A (110)-oriented surface of ordered ZnSe0.5Te0.5 [#122] (18.6 Å thick film) was studied in N12-SX, where its surface ionisation energy equals 5.77 eV. Within r2SCAN meta-GGA, a (110)-oriented surface of ordered Mg0.5Hg0.5Te [#122] is found to have a surface ionisation energy of 5.61 eV. Within r2SCAN meta-GGA, the (0001) surface of Hf2N2S [P-3m1] (ending in half a plane of S over Hf, from the bulk band edges) is found to have a surface ionisation energy of 6.37 eV. Within r2SCAN meta-GGA, a (101)-oriented surface of N4 O3 Si3 Y2 [#113] is found to have a surface ionisation energy of 4.74 eV. A (01-1)-oriented surface of Ca4 O19 P6 [#2] was studied in r2SCAN meta-GGA, where its surface ionisation energy equals 7.87 eV. Within r2SCAN+rVV10, a (010)-oriented surface of Ge1 Se2 [#72] (top layer Se, then Ge, from the bulk band edges) is found to have a surface ionisation energy of 6.02 eV. A (100)-oriented surface of Fe1 O7 P2 Sr1 [#14] (top layer SrO, then PO, from the bulk band edges) was studied in r2SCAN+U, where its surface ionisation energy equals 4.14 eV. Within HSE06 hybrid DFT, a (10-11)-oriented surface of As2 Ca1 O6 [#162] (top layer O, then O and As, from the bulk band edges) is found to have a surface ionisation energy of 9.12 eV. A (211)-oriented surface of Cu3 Sb4 Y3 [#220] (top layer Cu, then Sb, from the bulk band edges) was studied in HSE06 hybrid DFT, where its surface ionisation energy equals 5.28 eV. Within r2SCAN+U+rVV10, a (10-10)-oriented surface of Au1 O2 Sc1 [#194] is found to have a surface ionisation energy of 5.22 eV. Within HSE06 hybrid DFT, the (001) surface of ferberite (FeWO4) [P2/c] (9.8 Å film) is found to have a surface ionisation energy of 6.89 eV. A (110)-oriented surface of Ag2 Al2 Se1 Te3 [#5] (top layer Ag, then Te, from the bulk band edges) was studied in r2SCAN+rVV10, where its surface ionisation energy equals 5.35 eV.